Computed values

Crystal & Space group & Case & Functional & Remark & Result \\
\hline
Fr2Zn2S3 & C2/m, No. 12 & - & r2SCAN+rVV10 shifted to the HSE06 gap & - & index of refraction at 589 nm for light polarized perpendicular to the ab-plane 2.22; b-axis refractive index at 589 nm 2.27; refractive index n along [100] at λ = 589 nm 2.30 \\
AgZnF5 & C2/c, No. 15 & - & r2SCAN & - & E above hull 77 meV/atom; energy of cohesion 2.96 eV per atom; density ρ 4.41 g/cm3 \\
KNa4SnSb3 & P21/c & - & r2SCAN+rVV10 shifted to the HSE06 gap & - & n(0) 3.09; electronic contribution to the dielectric constant 9.55; index of refraction n for 589 nm light 3.24; zero-frequency electronic birefringence Δn(0) 0.083; 589 nm birefringence 0.679; optical absorption edge at 1 μm⁻¹ (direct transitions only) 1.22 eV \\
P42/mnm SnO2(110) on P-4m2 InGaP2(100) [zincblende (110)], fit 3 & - & - & r2SCAN+rVV10 with HSE06 band edges & - & valence band step from the substrate to the film -2.36 eV; conduction band step from the substrate to the film -1.28 eV \\
K4Cu2AsSb & Amm2, No. 38 & -1% uniaxial strain parallel to [100] & rev-vdW-DF2 & - & calculated E_g 1.04 eV \\
NbNiB & Cmcm & - & r2SCAN & - & elastic constant C44 127 GPa; elastic constant C55 229 GPa; elastic constant C66 146 GPa \\
Bi3O5 & C2/m, No. 12 & - & r2SCAN & - & N(E_F) with SOC 0.10 per eV per atom \\
1L-MoO3/1L-HfSe3 & - & - & r2SCAN+rVV10 & unreliable, as it has next to no gap & binding energy per unit area 12.53 meV/Å^2; interfacial dipole step ΔV 1.375 eV \\
Rb2CdSnBr6 & R-3, No. 148 & - & r2SCAN+rVV10 & - & valence-band separation E_v1 − E_v2 1.28 eV \\
(10-14)-oriented Ca2MgTe3 surface & P6_3/mmc, No. 194 & - & r2SCAN+rVV10 & - & γ_surf 0.66 J/m² \\
Sb (01-12) contact to 1L-PtTe2 & - & - & r2SCAN+rVV10 & - & work of adhesion W_adh for rigid separation 0.398 J/m²; interlayer distance 3.322 Å; work function Φ of the contact 4.256 eV; E_vac(with sheet) − E_vac(without sheet) 0.175 eV \\
NaCdAs & Pnma, No. 62 & - & r2SCAN & - & sodium electric field gradient (V_zz) 0.19 ×10²¹ V/m²; EFG asymmetry parameter η at the Na site 0.58; abs(C_Q) for Na 0.479 MHz; max. NQR freq. (Na) 0.252 MHz; cadmium electric field gradient (V_zz) -2.39 ×10²¹ V/m²; EFG asymmetry parameter η at the Cd site 0.88 \\
Mg4In10Ga & I4/m, No. 87 & - & r2SCAN & - & DOS at E_F 0.40 per eV per atom \\
TiW3 & Immm & - & r2SCAN & - & centroid of the Ti-projected phonon DOS 262 cm⁻¹; centroid of the W-projected phonon DOS 154 cm⁻¹ \\
RbCdAlF6 & Imma, No. 74 & - & HSE06 & - & calculated E_g 6.75 eV \\
YRhSb & P-62m & (30-32) surface & r2SCAN & - & γ_surf 1.03 J/m² \\
Zr2Ti3Nb2 & C2/m & - & r2SCAN & - & elastic constant C44 25.8 GPa; elastic constant C55 22.3 GPa; elastic constant C66 26.2 GPa; elastic constant C15 -11.2 GPa; elastic constant C25 17.9 GPa; elastic constant C35 1.3 GPa \\
Ba5SSe4 & Immm, No. 71 & - & PBEsol & - & minimum optical phonon frequency ω_min at the Γ point (imaginary modes negative) 49.47 cm⁻¹; one-third of the trace of the high-frequency dielectric tensor 5.399; lattice thermal conductivity (κ_xx + κ_yy + κ_zz)/3 at 300 K 4.666 W/mK; lattice thermal conductivity (κ_xx + κ_yy + κ_zz)/3 at 300 K with one isotope per element 4.714 W/mK; zero-frequency electronic refractive index (directional average) 2.324 \\
WCl6 & P-3m1 & - & r2SCAN+rVV10 & - & electron effective mass m* 1.30 m_0 \\
LiCu3TiTe4 & P-43m, No. 215 & H_i & r2SCAN, against HSE06's band edges & - & donor ionisation energy (E_C − E_D) 1.09 eV; acceptor level above the VBM 1.03 eV; depth of the defect's deepest level from the nearer band edge 0.73 eV \\
Li2Mn2OF6 & P-1, No. 2 & - & r2SCAN+U & - & E above hull 23 meV/atom; density ρ 3.58 g/cm3 \\
Cu2InSe3 & Cc & - & r2SCAN & - & DOS at E_F 0.47 per eV per atom \\
CsCl-type CaPd & Pm-3m & neutral N interstitial, 32-atom cell & PBEsol & - & electronic DOS in a window of about ±0.4 eV centered on the Fermi energy 0.376 states/eV per atom \\
Ag2InGaTe4 & I-4, No. 82 & F_Te & r2SCAN+rVV10 with HSE06 band edges & - & charge-state transition level (+1/-1) referenced to the VBM 0.56 eV; charge-state transition level (+1/-1) under the CBM 0.57 eV \\